{"compound": "tetragonal Zr5Fe2Pd", "space_group": "I4/mcm, No. 140", "method": "DFT (r2SCAN)", "nearest-neighbour bond length d(Zr–Fe) [Å]": 2.67, "nearest-neighbour bond length d(Zr–Pd) [Å]": 2.79}
{"compound": "orthorhombic MnO(SO4)", "space_group": "Pnma, No. 62", "method": "r²SCAN+U", "nearest-neighbour bond length d(S–O) [Å]": 1.47, "nearest-neighbour bond length d(Mn–O) [Å]": 1.77}
{"compound": "ZrMn6Ga2Sn4", "space_group": "P6/mmm", "method": "DFT (r2SCAN)", "nearest-neighbour bond length d(Mn–Ga) [Å]": 2.69, "nearest-neighbour bond length d(Mn–Sn) [Å]": 2.78, "nearest-neighbour bond length d(Zr–Sn) [Å]": 2.98}
{"compound": "tetragonal BaIn2Al2", "space_group": "P4/nmm, No. 129", "method": "DFT (r2SCAN)", "nearest-neighbour bond length d(In–Al) [Å]": 2.74, "nearest-neighbour bond length d(Ba–In) [Å]": 3.65}
{"compound": "La2CuZn4Ge3", "space_group": "P-4m2", "method": "DFT (r2SCAN)", "nearest-neighbour bond length d(Cu–Zn) [Å]": 2.49, "nearest-neighbour bond length d(Zn–Ge) [Å]": 2.49, "nearest-neighbour bond length d(La–Ge) [Å]": 3.25}
{"compound": "hexagonal NbWPt6", "space_group": "P-6m2, No. 187", "method": "DFT (r2SCAN)", "Pt–Pt nearest-neighbor distance [Å]": 2.69, "nearest-neighbour bond length d(Nb–Pt) [Å]": 2.77, "nearest-neighbour bond length d(W–Pt) [Å]": 2.77}
{"compound": "orthorhombic La2Pd2In", "space_group": "Cmmm, No. 65", "method": "DFT (r2SCAN)", "Pd–Pd nearest-neighbor distance [Å]": 2.83, "nearest-neighbour bond length d(Pd–In) [Å]": 2.90, "nearest-neighbour bond length d(La–Pd) [Å]": 3.00}
{"compound": "monoclinic La8CuAg2", "space_group": "C2/m, No. 12", "method": "DFT (r2SCAN)", "nearest-neighbour bond length d(La–Ag) [Å]": 3.04, "nearest-neighbour bond length d(La–Cu) [Å]": 3.11}